DFT results

CuMg2V2O8 in P21/c / DFT-r2SCAN / Nv at 300 K 3.2e+20 cm⁻³ / energy separation to the next valence band of the same spin 0.00 eV / magnitude of the VBM offset between spin channels 0.07 eV
NiMg3O4 in Cmmm, orthorhombic / r2SCAN+U / u_rms(O) along a at 298 K 0.063 Å / rms vibrational amplitude of O in the b direction at 298 K 0.063 Å / square root of the c-axis mean-square displacement (MSD) of O at 298 K 0.063 Å